We ran HSE06 with spin–orbit coupling on electron carriers in tetragonal perovskite cesium strontium chloride and found that its Seebeck coefficient at 600 K (doping 1e+18 per cm³) is -469 μV/K, its Seebeck coefficient at 600 K (doping 1e+19 per cm³) is -274 μV/K and its Seebeck coefficient at 600 K (doping 1e+20 per cm³) is -107 μV/K.
We ran r2SCAN with spin–orbit coupling on hole carriers in CBBF (CsBe₂(BO₃)F₂) [R32] and found that its Seebeck coefficient at 600 K (doping 1e+18 per cm³) is 787 μV/K, its Seebeck coefficient at 600 K (doping 1e+19 per cm³) is 588 μV/K, its Seebeck coefficient at 600 K (doping 1e+20 per cm³) is 390 μV/K and its Seebeck coefficient at 600 K (doping 1e+21 per cm³) is 195 μV/K.
When hole carriers in tetragonal strontium stannate is calculated with r2SCAN with spin–orbit coupling, the Seebeck coefficient at 600 K (doping 1e+18 per cm³) is 806 μV/K, the Seebeck coefficient at 600 K (doping 1e+19 per cm³) is 608 μV/K, the Seebeck coefficient at 600 K (doping 1e+20 per cm³) is 409 μV/K and the Seebeck coefficient at 600 K (doping 1e+21 per cm³) is 212 μV/K.
We ran r2SCAN with spin–orbit coupling on electron carriers in ordered Hf₀.₈₇₅Ti₀.₁₂₅O₂ [P1] (remark: The electrons are so heavy that they may hop rather than move in bands, which the calculation assumes) and found that its Seebeck coefficient at 600 K (doping 1e+18 per cm³) is -819 μV/K, its Seebeck coefficient at 600 K (doping 1e+19 per cm³) is -620 μV/K, its Seebeck coefficient at 600 K (doping 1e+20 per cm³) is -422 μV/K and its Seebeck coefficient at 600 K (doping 1e+21 per cm³) is -221 μV/K.
We ran r2SCAN with spin–orbit coupling on electrons in Ba3Zn5In2O11 [F-43m] and found that its Seebeck coefficient at 600 K (doping 1e+18 per cm³) is -422 μV/K, its Seebeck coefficient at 600 K (doping 1e+19 per cm³) is -230 μV/K and its Seebeck coefficient at 600 K (doping 1e+20 per cm³) is -80 μV/K.
When holes in β-As2Te3 [R-3m] is calculated with r2SCAN with spin–orbit coupling (remark: The undoped crystal's own electrons and holes change the coefficient by 10 μV/K or more up to 10¹⁸ per cm³ at 300 K, up to 10¹⁹ at 600 K and up to 10²⁰ at 900 K, and the second set's often at heavier doping and lower temperature too. Those values, of which some even have their sign reversed, hang on the gap, and on giving electrons and holes the same relaxation time. r2SCAN usually makes a gap too narrow. HSE06 gives these bands a gap of 0.38 eV), the Seebeck coefficient at 600 K (doping 1e+18 per cm³) is -29 μV/K, the Seebeck coefficient at 600 K (doping 1e+19 per cm³) is 191 μV/K, the Seebeck coefficient at 600 K (doping 1e+20 per cm³) is 199 μV/K and the Seebeck coefficient at 600 K (doping 1e+21 per cm³) is 90 μV/K.
We ran HSE06 with spin–orbit coupling on electron carriers in Li₄SeO₅ [C2/c] and found that its Seebeck coefficient at 600 K (doping 1e+18 per cm³) is -544 μV/K, its Seebeck coefficient at 600 K (doping 1e+19 per cm³) is -347 μV/K, its Seebeck coefficient at 600 K (doping 1e+20 per cm³) is -164 μV/K and its Seebeck coefficient at 600 K (doping 1e+21 per cm³) is -47 μV/K.
When hole carriers in cubic rubidium magnesium fluoride is calculated with HSE06 with spin–orbit coupling, the Seebeck coefficient at 600 K (doping 1e+18 per cm³) is 890 μV/K, the Seebeck coefficient at 600 K (doping 1e+19 per cm³) is 691 μV/K, the Seebeck coefficient at 600 K (doping 1e+20 per cm³) is 493 μV/K and the Seebeck coefficient at 600 K (doping 1e+21 per cm³) is 297 μV/K.
We ran HSE06 with spin–orbit coupling on electron carriers in calcium orthogermanate (Ca₂GeO₄) [Fddd] and found that its Seebeck coefficient at 600 K (doping 1e+18 per cm³) is -474 μV/K, its Seebeck coefficient at 600 K (doping 1e+19 per cm³) is -279 μV/K and its Seebeck coefficient at 600 K (doping 1e+20 per cm³) is -111 μV/K.
We ran r2SCAN with spin–orbit coupling on hole carriers in InSiS₃ [P-31m] and found that its Seebeck coefficient at 600 K (doping 1e+18 per cm³) is 703 μV/K, its Seebeck coefficient at 600 K (doping 1e+19 per cm³) is 505 μV/K, its Seebeck coefficient at 600 K (doping 1e+20 per cm³) is 307 μV/K and its Seebeck coefficient at 600 K (doping 1e+21 per cm³) is 119 μV/K.
When hole carriers in platinum pyrophosphate (PtP₂O₇) [P2₁/c] is calculated with HSE06 with spin–orbit coupling, the Seebeck coefficient at 600 K (doping 1e+18 per cm³) is 712 μV/K, the Seebeck coefficient at 600 K (doping 1e+19 per cm³) is 514 μV/K, the Seebeck coefficient at 600 K (doping 1e+20 per cm³) is 316 μV/K and the Seebeck coefficient at 600 K (doping 1e+21 per cm³) is 121 μV/K.
When holes in InAl2N3 [Cc] is calculated with r2SCAN with spin–orbit coupling, the Seebeck coefficient at 600 K (doping 1e+18 per cm³) is 755 μV/K, the Seebeck coefficient at 600 K (doping 1e+19 per cm³) is 557 μV/K, the Seebeck coefficient at 600 K (doping 1e+20 per cm³) is 360 μV/K and the Seebeck coefficient at 600 K (doping 1e+21 per cm³) is 174 μV/K.
We ran r2SCAN with spin–orbit coupling on holes in AgZn2AlTe4 [I-42m] and found that its Seebeck coefficient at 600 K (doping 1e+18 per cm³) is 566 μV/K, its Seebeck coefficient at 600 K (doping 1e+19 per cm³) is 370 μV/K, its Seebeck coefficient at 600 K (doping 1e+20 per cm³) is 190 μV/K and its Seebeck coefficient at 600 K (doping 1e+21 per cm³) is 71 μV/K.
We ran HSE06 with spin–orbit coupling on holes in ZnAl2Se2S2 [C2] and found that its Seebeck coefficient at 600 K (doping 1e+18 per cm³) is 718 μV/K, its Seebeck coefficient at 600 K (doping 1e+19 per cm³) is 520 μV/K, its Seebeck coefficient at 600 K (doping 1e+20 per cm³) is 323 μV/K and its Seebeck coefficient at 600 K (doping 1e+21 per cm³) is 131 μV/K.
When hole carriers in PbTa₂V₂O₁₁ [R-3m] is calculated with HSE06 with spin–orbit coupling, the Seebeck coefficient at 600 K (doping 1e+18 per cm³) is 747 μV/K, the Seebeck coefficient at 600 K (doping 1e+19 per cm³) is 549 μV/K, the Seebeck coefficient at 600 K (doping 1e+20 per cm³) is 354 μV/K and the Seebeck coefficient at 600 K (doping 1e+21 per cm³) is 179 μV/K.
We ran HSE06 with spin–orbit coupling on holes in Y4Zr3O12 [P-1] and found that its Seebeck coefficient at 600 K (doping 1e+18 per cm³) is 806 μV/K, its Seebeck coefficient at 600 K (doping 1e+19 per cm³) is 608 μV/K, its Seebeck coefficient at 600 K (doping 1e+20 per cm³) is 410 μV/K and its Seebeck coefficient at 600 K (doping 1e+21 per cm³) is 214 μV/K.
We ran r2SCAN with spin–orbit coupling on electrons in Tl2SnF6 [P-3m1] and found that its Seebeck coefficient at 600 K (doping 1e+18 per cm³) is -583 μV/K, its Seebeck coefficient at 600 K (doping 1e+19 per cm³) is -386 μV/K, its Seebeck coefficient at 600 K (doping 1e+20 per cm³) is -198 μV/K and its Seebeck coefficient at 600 K (doping 1e+21 per cm³) is -68 μV/K.
We ran HSE06 with spin–orbit coupling on hole carriers in zinc thiogallate (ZnGa₂S₄) [P-42m] and found that its Seebeck coefficient at 600 K (doping 1e+18 per cm³) is 732 μV/K, its Seebeck coefficient at 600 K (doping 1e+19 per cm³) is 534 μV/K, its Seebeck coefficient at 600 K (doping 1e+20 per cm³) is 339 μV/K and its Seebeck coefficient at 600 K (doping 1e+21 per cm³) is 166 μV/K.
When hole carriers in ilmenite TiSnO₃ is calculated with r2SCAN with spin–orbit coupling, the Seebeck coefficient at 600 K (doping 1e+18 per cm³) is 484 μV/K, the Seebeck coefficient at 600 K (doping 1e+19 per cm³) is 289 μV/K and the Seebeck coefficient at 600 K (doping 1e+20 per cm³) is 119 μV/K.
We ran r2SCAN with spin–orbit coupling on electrons in IrBi2 [P21/c] (remark: The undoped crystal's own electrons and holes change the coefficient by 10 μV/K or more up to 10¹⁹ per cm³ at 300 K, up to 10²⁰ at 600 K and up to 10²⁰ at 900 K, and the second set's often at heavier doping and lower temperature too. Those values, of which some even have their sign reversed, hang on the overlap, and on giving electrons and holes the same relaxation time. HSE06 gives these bands a gap of 0.07 eV) and found that its Seebeck coefficient at 600 K (doping 1e+18 per cm³) is 12 μV/K, its Seebeck coefficient at 600 K (doping 1e+19 per cm³) is -4 μV/K, its Seebeck coefficient at 600 K (doping 1e+20 per cm³) is -108 μV/K and its Seebeck coefficient at 600 K (doping 1e+21 per cm³) is -87 μV/K.
We ran HSE06 with spin–orbit coupling on hole carriers in AgIn₂SbTe₂ [I-4m2] and found that its Seebeck coefficient at 600 K (doping 1e+18 per cm³) is 205 μV/K, its Seebeck coefficient at 600 K (doping 1e+19 per cm³) is 319 μV/K, its Seebeck coefficient at 600 K (doping 1e+20 per cm³) is 156 μV/K and its Seebeck coefficient at 600 K (doping 1e+21 per cm³) is 52 μV/K.
When hole carriers in delafossite silver indium oxide [R-3m] is calculated with HSE06 with spin–orbit coupling, the Seebeck coefficient at 600 K (doping 1e+18 per cm³) is 792 μV/K, the Seebeck coefficient at 600 K (doping 1e+19 per cm³) is 594 μV/K, the Seebeck coefficient at 600 K (doping 1e+20 per cm³) is 395 μV/K and the Seebeck coefficient at 600 K (doping 1e+21 per cm³) is 197 μV/K.
When hole carriers in SnGe₂F₈ [C2/m] is calculated with HSE06 with spin–orbit coupling, the Seebeck coefficient at 600 K (doping 1e+18 per cm³) is 778 μV/K, the Seebeck coefficient at 600 K (doping 1e+19 per cm³) is 580 μV/K, the Seebeck coefficient at 600 K (doping 1e+20 per cm³) is 381 μV/K and the Seebeck coefficient at 600 K (doping 1e+21 per cm³) is 183 μV/K.
When electron carriers in vanadium nitride (VN) [I4₁md] is calculated with r2SCAN with spin–orbit coupling (remark: The undoped crystal's own electrons and holes change the coefficient by 10 μV/K or more up to 10¹⁹ per cm³ at 300 K, up to 10²⁰ at 600 K and up to 10²¹ at 900 K, and the second set's often at heavier doping and lower temperature too. Those values, of which some even have their sign reversed, hang on the gap, and on giving electrons and holes the same relaxation time. r2SCAN usually makes a gap too narrow. HSE06 gives these bands a gap of 0.34 eV), the Seebeck coefficient at 600 K (doping 1e+18 per cm³) is 43 μV/K, the Seebeck coefficient at 600 K (doping 1e+19 per cm³) is 23 μV/K, the Seebeck coefficient at 600 K (doping 1e+20 per cm³) is -163 μV/K and the Seebeck coefficient at 600 K (doping 1e+21 per cm³) is -169 μV/K.
We ran r2SCAN with spin–orbit coupling on hole carriers in CoAuS₂ [R-3m] (remark: The undoped crystal's own electrons and holes change the coefficient by 10 μV/K or more up to 10¹⁹ per cm³ at 600 K and up to 10²⁰ at 900 K, and the second set's often at heavier doping and lower temperature too. Those values, of which some even have their sign reversed, hang on the gap, and on giving electrons and holes the same relaxation time. r2SCAN usually makes a gap too narrow. HSE06 gives these bands a gap of 1.19 eV) and found that its Seebeck coefficient at 600 K (doping 1e+18 per cm³) is -40 μV/K, its Seebeck coefficient at 600 K (doping 1e+19 per cm³) is 379 μV/K, its Seebeck coefficient at 600 K (doping 1e+20 per cm³) is 239 μV/K and its Seebeck coefficient at 600 K (doping 1e+21 per cm³) is 101 μV/K.
We ran r2SCAN with spin–orbit coupling on electron carriers in Ca₂AsPO₇ [Cm] and found that its Seebeck coefficient at 600 K (doping 1e+18 per cm³) is -514 μV/K, its Seebeck coefficient at 600 K (doping 1e+19 per cm³) is -318 μV/K, its Seebeck coefficient at 600 K (doping 1e+20 per cm³) is -140 μV/K and its Seebeck coefficient at 600 K (doping 1e+21 per cm³) is -36 μV/K.
When electrons in Ba2ZnMoO6 [Fm-3m] is calculated with r2SCAN with spin–orbit coupling, the Seebeck coefficient at 600 K (doping 1e+18 per cm³) is -742 μV/K, the Seebeck coefficient at 600 K (doping 1e+19 per cm³) is -544 μV/K, the Seebeck coefficient at 600 K (doping 1e+20 per cm³) is -346 μV/K and the Seebeck coefficient at 600 K (doping 1e+21 per cm³) is -159 μV/K.
When electron carriers in cesium hexafluoroantimonate (CsSbF₆) [R-3] is calculated with HSE06 with spin–orbit coupling, the Seebeck coefficient at 600 K (doping 1e+18 per cm³) is -555 μV/K, the Seebeck coefficient at 600 K (doping 1e+19 per cm³) is -358 μV/K, the Seebeck coefficient at 600 K (doping 1e+20 per cm³) is -174 μV/K and the Seebeck coefficient at 600 K (doping 1e+21 per cm³) is -48 μV/K.
We ran r2SCAN with spin–orbit coupling on holes in MgSnF6 [R-3] (remark: The holes are so heavy that they may hop rather than move in bands, which the calculation assumes) and found that its Seebeck coefficient at 600 K (doping 1e+18 per cm³) is 908 μV/K, its Seebeck coefficient at 600 K (doping 1e+19 per cm³) is 709 μV/K, its Seebeck coefficient at 600 K (doping 1e+20 per cm³) is 511 μV/K and its Seebeck coefficient at 600 K (doping 1e+21 per cm³) is 312 μV/K.
When holes in RhPSe [P213] is calculated with r2SCAN with spin–orbit coupling (remark: The undoped crystal's own electrons and holes change the coefficient by 10 μV/K or more up to 10¹⁸ per cm³ at 900 K, and the second set's often at heavier doping and lower temperature too. Those values hang on the gap, and on giving electrons and holes the same relaxation time. r2SCAN usually makes a gap too narrow. HSE06 gives these bands a gap of 1.79 eV), the Seebeck coefficient at 600 K (doping 1e+18 per cm³) is 677 μV/K, the Seebeck coefficient at 600 K (doping 1e+19 per cm³) is 479 μV/K, the Seebeck coefficient at 600 K (doping 1e+20 per cm³) is 284 μV/K and the Seebeck coefficient at 600 K (doping 1e+21 per cm³) is 118 μV/K.
When electron carriers in BaPtSi [P2₁3] is calculated with r2SCAN with spin–orbit coupling (remark: The undoped crystal's own electrons and holes change the coefficient by 10 μV/K or more up to 10²¹ per cm³ at 300 K, up to 10²¹ at 600 K and up to 10²¹ at 900 K, and the second set's often at heavier doping and lower temperature too. Those values, of which some even have their sign reversed, hang on the overlap, and on giving electrons and holes the same relaxation time. HSE06 gives these bands no gap), the Seebeck coefficient at 600 K (doping 1e+18 per cm³) is 10 μV/K, the Seebeck coefficient at 600 K (doping 1e+19 per cm³) is 10 μV/K, the Seebeck coefficient at 600 K (doping 1e+20 per cm³) is 9 μV/K and the Seebeck coefficient at 600 K (doping 1e+21 per cm³) is 7 μV/K.
When electrons in IrP2 [P21/c] is calculated with HSE06 with spin–orbit coupling, the Seebeck coefficient at 600 K (doping 1e+18 per cm³) is -576 μV/K, the Seebeck coefficient at 600 K (doping 1e+19 per cm³) is -379 μV/K, the Seebeck coefficient at 600 K (doping 1e+20 per cm³) is -192 μV/K and the Seebeck coefficient at 600 K (doping 1e+21 per cm³) is -67 μV/K.